Calculated properties

crystal  space group  functional  ΔEf [eV atom⁻¹]
YRhGe2  R-3m  DFT-r2SCAN  -0.82